| formula | theory | mobility with 10¹⁹ holes per cm³ at 300 K by AMSET [cm²/(V s)] |
|---|---|---|
| pyrite-type MgTe2 | r²SCAN | 52 |